First-principles data

- HfPd₅Ge (P4/mmm): r²SCAN Pd–Ge nearest-neighbor distance 2.52 angstrom, Hf–Pd nearest-neighbor distance 2.81 angstrom, first-neighbor distance r(Pd–Pd) 2.81 angstrom
- Cu₂ZrTe₃ (C2/m), Cu vacancy defect (Vac_{Cu}), 4i site, fractional coordinates 0.29, 0, 0.58, growth regime where this defect forms most readily: r²SCAN+rVV10 with HSE06 band edges charge-state 0 formation energy (EF at the VB maximum) 0.17 eV, charge-state -1 formation energy (EF at the VB maximum) 0.19 eV
- TlAsP₂Te₆ (P2₁): GGA-PBEsol theoretical density 6.264 g/cc, ⟨dNN⟩ 2.548 angstrom, unit cell dimension a 7.125 angstrom, b-axis lattice constant 7.762 angstrom, c 10.61 angstrom, conventional unit-cell parameter β 90.19 deg
- Ta9Ir (C2/m), +1% uniaxial strain along [010]: SevenNet-l3i5 (machine-learned potential) cell volume per atom 18.0 Å3/atom
- Sr₂MoO₄ (Pbca): r²SCAN+U and HSE06 strongest infrared line wavenumber 588 cm^-1, highest infrared intensity among the vibrational modes 1435 km/mol, total infrared intensity 7373 km/mol, ωLO,max 736 cm^-1
- NiAs-type barium oxide (P6₃/mmc), (101̄0) in-plane biaxial strain of -2%: rigid-ion Morse (force field) cell volume per atom 20.5 Å3/atom
- HfZrVN₃ (P6̄m2): GGA-PBEsol bulk modulus B 280 GPa
- RbKSrCaSb2 (Pmm2): LDA (remark: doubtful: it includes the strain energy of another functional's geometry) mixing energy relative to RbKCa₂Sb₂ and RbKSr₂Sb₂ in the P4mm structure 10.29 meV per atom
- ordered InAs₀.₈₇₅P₀.₁₂₅ (F4̄3m): r²SCAN + spin-orbit coupling (remark: The undoped crystal's own electrons and holes change the coefficient by 10 μV/K or more up to 10¹⁸ per cm³ at 300 K, up to 10¹⁹ at 600 K and up to 10¹⁹ at 900 K, and the second set's often at heavier doping and lower temperature too. Those values, of which some even have their sign reversed, hang on the gap, and on giving electrons and holes the same relaxation time. r2SCAN usually makes a gap too narrow. HSE06 gives these bands a gap of 0.47 eV) 300 K thermoelectric power (TEP) without doping -213 μV/K, 600 K thermoelectric power (TEP) without doping -122 μV/K, 900 K thermoelectric power (TEP) without doping -94 μV/K
- FrCr₅Se₈ (C2/m): r²SCAN Bader partial charge averaged over Fr sites 0.82 e, Bader partial charge averaged over Cr sites 1.26 e, Bader partial charge averaged over Se sites -0.89 e
- Hf₆CuTe₂ (P6̄2m): r²SCAN real part of the dielectric constant at a wavelength of 633 nm 1.7, imaginary part of the dielectric function at 633 nm 17
- Na₂Pb₃ThSe₆ (C2/m): r²SCAN shifted to the HSE06 gap + spin-orbit coupling calculated E_onset − Eg 0.18 eV, direct absorption onset at α = 10 μm⁻¹ 2.51 eV, α_dir(589 nm) 1.2 per μm, theoretical maximum power conversion efficiency of a 0.5 μm thick solar cell from direct absorption 21.0 %
- ScTaCoRu (P4mm): r²SCAN density of states at the Fermi energy 0.50 per eV per atom
- Pr₂Co₂I (P6₃/mmc): r²SCAN+rVV10 real part of the dielectric constant at a wavelength of 633 nm 7.2, imaginary part of the dielectric function at 633 nm 17
- C₂H₁₀CeCl₃O₃ (P1̄): r²SCAN+rVV10 elastic constant C45 -0.1 GPa, elastic constant C46 0.7 GPa, elastic constant C56 -0.4 GPa
- CN (Pnnm): r²SCAN cell volume per atom 6.2 Å3/atom